{"formula": "WRh31", "sg": "Pm-3m", "xc": "revTPSS", "unit cell volume [Å³]": 434.9, "number of formula units Z": 1}